First-principles data

r²SCAN run on Ta2MnAl3 (R-3m) finished: density = 9.05 g/cm³, ΔE vs. competing phases = -38 meV atom⁻¹, cohesive energy per atom = 5.35 eV atom⁻¹, total DOS at the Fermi energy = 0.50 per eV per atom
r2SCAN+rVV10 run on melt-quenched amorphous Si27Sb10Se63 (at.%) (remark: a learned potential made the glass) finished: density = 3.635 g/cm³, Young's modulus (Y) = 15.092 GPa, average CN = 2.647, bond length averaged over all bonds = 2.363 Å, formation energy = -0.346 eV atom⁻¹
r²SCAN run on La(SeO3)F (P21/m) (remark: elastically unstable) finished: density = 4.05 g/cm³
r2SCAN+rVV10 run on ordered ScSe0.75S0.25 (Pm-3m), no spin finished: density = 4.78 g/cm³, cohesive energy per atom = 5.40 eV atom⁻¹, total DOS at the Fermi energy = 0.571 per eV per atom
r2SCAN+rVV10 run on melt-quenched amorphous Si13Sb51Te36 (at.%) (remark: a learned potential made the glass) finished: density = 5.55 g/cm³
r2SCAN+rVV10 run on melt-quenched amorphous SiO2–Al2O3–La2O3 (57.1 mol% SiO2, 25.7 mol% Al2O3, 17.1 mol% La2O3) (remark: a learned potential made the glass) finished: density = 3.775 g/cm³, Young's modulus (Y) = 81.256 GPa, average cation coordination number = 4.845, bond length averaged over all bonds = 1.993 Å, formation energy = -3.272 eV atom⁻¹
GGA-PBEsol run on FeBe3H4 (P-43m) finished: density = 2.02 g/cm³, ΔE vs. competing phases = 129 meV atom⁻¹
r²SCAN run on Ca2Ru4Ge2AsP (Amm2) finished: density = 6.988 g/cm³, avg. NN distance rNN = 2.520 Å, unit-cell parameter a = 5.916 Å, unit-cell edge length b = 5.910 Å, length of lattice vector c = 9.999 Å, average distance between As and its 5 nearest neighbours = 2.464 Å
r²SCAN run on Nd2WO6 (I41/acd) finished: density = 7.33 g/cm³, ΔE vs. competing phases = 24 meV atom⁻¹ [observed: Nd2WO6 (monoclinic, scheelite-related, C2/c): density 7.55 g/cm³ (single crystal, X-ray density, X-ray diffraction)]
GGA-PBEsol run on GaSbO4 (Cmmm) finished: density = 6.50 g/cm³ [observed: GaSbO4 (rutile, P42/mnm): density 6.54 g/cm³]
r²SCAN run on chalcopyrite Ga2AsP (I-42d) finished: density = 4.75 g/cm³, ΔE vs. competing phases = 3 meV atom⁻¹, cohesive energy per atom = 3.47 eV atom⁻¹
r²SCAN run on Ti4Nb4Rh (I4/mmm) (remark: elastically unstable) finished: density = 7.30 g/cm³
r²SCAN run on LaF3 (Pnma) finished: density = 5.70 g/cm³, ΔE vs. competing phases = 12 meV atom⁻¹, cohesive energy per atom = 6.12 eV atom⁻¹ [observed: LaF3 (P-3c1): cohesive energy 6.13 eV per atom (heats of formation); LaF3 (phase not stated): density 5.981 g/cm³ (single crystal, 111 K)]
r²SCAN run on Sc3Ga4Al7 (P4/mmm) finished: density = 4.10 g/cm³, cohesive energy per atom = 3.87 eV atom⁻¹, total DOS at the Fermi energy = 0.354 per eV per atom
HSE run on CsKPdC2 (P3m1) finished: density = 3.670 g/cm³, avg. NN distance rNN = 2.184 Å, unit-cell parameter a = 5.468 Å, length of lattice vector c = 5.286 Å, average nearest-neighbor distance at the 12-coordinate Cs site = 3.570 Å
r²SCAN run on Ag3ZnO2 (P-3m1) finished: density = 8.88 g/cm³, ΔE vs. competing phases = 85 meV atom⁻¹, cohesive energy per atom = 3.17 eV atom⁻¹, total DOS at the Fermi energy = 0.45 per eV per atom